First-principles data

Task: estimate the DFT-r2SCAN result for KPuO₂ (potassium plutonium oxide) in No. 194.
Answer: effective mass of electrons 8.00 m0

Task: estimate the r2SCAN + spin-orbit coupling result for Rb₂CaPbF₆ (rubidium calcium lead fluoride) in No. 225.
Answer: spin splitting of the valence band 0.00 meV, linear-in-k valence-band spin-splitting parameter 0.00 eV Å, SOC-induced conduction-band spin splitting 0.00 meV and conduction-band spin-splitting coefficient α 0.00 eV Å

Q: What does r2SCAN+rVV10 give for MnSb2Se4 in C2/m?
A: The sliding barrier ΔE_slide is 4.01 meV Å⁻².

Q: What does r2SCAN+rVV10 give for BiI₂Cl in No. 12?
A: The m*h (14° off [101̄]) is 0.50 m0, the m*h (12° off [101]) is 1.3 m0 and the mh* (∥ b) is 1.6 m0.

Q: What does DFT-r2SCAN give for BaPd4As2 in Cmmm?
A: The ρλ figure of merit along the worst transport axis is 21.8 ×10⁻¹⁶ Ω m².

Task: estimate the PET-OMAD-S (machine-learned potential) result for HfZrN₂ (hafnium zirconium nitride) in No. 12 ((001) in-plane biaxial strain of +1%).
Answer: strain energy per atom 3.210 meV per atom and mean in-plane stress σ∥ (positive = tensile) 4.343 GPa

Q: What does r2SCAN+SOC give for the Rh-Pt-Cu-Al compound Rh₂PtCuAl₄ in No. 21?
A: The V/N is 13.6 A^3/atom.

Task: estimate the r2SCAN+rVV10 result for NiPS3 in C2/m.
Answer: volumetric mass density 3.34 g/cm3, energy above the convex hull of competing phases -63 meV per atom and E_coh 3.95 eV per atom

Task: estimate the DFT-HSE06 result for Na2MnTiS4 in P2/m.
Answer: maximum site-projected spin moment 4.455 Bohr magnetons

Q: What does r2SCAN+rVV10 give for (2,2'-bipyridine)tetrachloroplatinum(IV) in No. 2?
A: The nearest-neighbour H–C distance is 1.08 angstrom, the nearest-neighbour N–C distance is 1.34 angstrom, the dNN(C–C) is 1.38 angstrom, the nearest-neighbour C–Cl distance is 1.72 angstrom, the nearest-neighbour N–Pt distance is 2.01 angstrom and the nearest-neighbour Pt–Cl distance is 2.30 angstrom.

Task: estimate the DFT-r2SCAN result for K3BiO3 in I-43m.
Answer: 3p orbital population per K atom (occupied states) 6.0, mean energy of the filled potassium 3p states measured from the valence band edge -12.40 eV, 6s orbital population per Bi atom (occupied states) 1.5, mean energy of the filled bismuth 6s states measured from the valence band edge -8.18 eV, 6p orbital population per Bi atom (occupied states) 1.8 and mean energy of the filled bismuth 6p states measured from the valence band edge -2.38 eV

Q: What does r2SCAN+U give for Mg30ZnFeO32 in P4/mmm?
A: The valence band edge splitting ΔEv between spin channels is 0.99 eV and the spin splitting between the conduction band edges is 0.11 eV.

Task: estimate the DFT-r2SCAN result for the Pt-Ga-Sn compound Pt₄GaSn in No. 123.
Answer: mean Bader effective charge QB of Pt -0.53 e, mean Bader effective charge QB of Ga 0.94 e and mean Bader effective charge QB of Sn 1.18 e

Q: What does DFT-r2SCAN give for Al at infinite dilution in Tm-Mn compound TmMn₁₂ in No. 119 (remark: it replaces Mn)?
A: The enthalpy of solution at saturation is 0.15 eV and the ΔV on adding the solute is -1.4 Å³ per solute atom.

Task: estimate the DFT-r2SCAN result for Sr8RhSi2O14 in C2.
Answer: G 42.0 GPa, Young's modulus E 110 GPa, transverse contraction ratio 0.31, volumetric mass density 4.95 g/cm3, bulk modulus (K) 95.2 GPa and AU 0.46

Q: What does HSE06+D3 give for a two-dimensional (2D) nanosheet of CaMgSbI (bilayer, 180° twist, I on top of Ca)?
A: The theoretical direct band gap is 2.717 eV and the bilayer binding energy is 0.125 J/m^2.

Task: estimate the DFT-r2SCAN result for VFeRhGa in F-43m.
Answer: logarithmic volume derivative of the magnetic moment 1.78 and bulk modulus (K) 195 GPa

Task: estimate the BEEF-vdW result for ZrHfSnS₆ (zirconium hafnium tin sulfide) in No. 156.
Answer: formation energy per atom -1.24 eV per atom

Q: What does DFT-HSE06 give for the Zn-La-Pt-Au compound ZnLaPtAu in No. 160 (constrained to the MgLaPtAu lattice)?
A: The density of electronic states g(E) within roughly 0.2 eV on either side of the Fermi level is 0.382 states/eV per atom and the mean magnitude of the group velocity on the Fermi surface is 7.243 10⁵ m/s.

Q: What does DFT-r2SCAN give for thallium(I) phosphate in No. 173 (remark: signs depend on the cell's orientation)?
A: The clamped-ion electro-optic coefficient r33 is 2.37 pm/V, the clamped-ion electro-optic coefficient r51 is -0.59 pm/V, the clamped-ion electro-optic coefficient r13 is -0.62 pm/V and the clamped-ion electro-optic coefficient r41 is 0.00 pm/V.

Task: estimate the DFT-PBEsol result for LiAlTe₂O₈ in No. 12 (constrained to the LiAlSe₂O₈ lattice) (remark: doubtful).
Answer: mean clamped-ion dielectric constant 3.945 and n_avg (long-wavelength limit, mean over directions) 1.986

Task: estimate the DFT-r2SCAN result for the La-Zn-In compound La₆Zn₂In in No. 71.
Answer: mean Bader effective charge QB of La 0.74 e, mean Bader effective charge QB of Zn -1.29 e and mean Bader effective charge QB of In -1.84 e

Q: What does HSE06+D3 give for In2GaAsS3 in P3m1?
A: The net magnetic moment μ is 0.00 μ_B/atom.

Task: estimate the DFT-r2SCAN result for the Sc-Mg-Ag-Au compound Sc₂Mg₃AgAu₂ in No. 115.
Answer: G 37.2 GPa, Young's modulus E 97.0 GPa, transverse contraction ratio 0.30, volumetric mass density 7.31 g/cm3, bulk modulus (K) 82.3 GPa and AU 1.7